Simulation summary

compound; symmetry; case; functional; remark; result
ceria (CeO₂); Fm-3m, cubic; point defect Crᵢ, under the most favorable growth conditions for the defect; r2SCAN with HSE06 band edges; further charges may be stable; "defect formation energy at the valence band maximum (q = +6) -7.12 eV; defect formation energy at the valence band maximum (q = +5) -7.06 eV; defect formation energy at the valence band maximum (q = +4) -6.44 eV; defect formation energy at the valence band maximum (q = +3) -4.90 eV; defect formation energy at the valence band maximum (q = +2) -2.53 eV"
magnesium germanium nitride (MgGeN₂); I-42d, tetragonal; point defect Geᵢ, in equilibrium with the host's decomposition products; r2SCAN with HSE06 band edges; further charges may be stable; "defect formation energy at the valence band maximum (q = +2) 2.33 eV; defect formation energy at the valence band maximum (q = +1) 5.02 eV; defect formation energy at the valence band maximum (q = 0) 8.34 eV"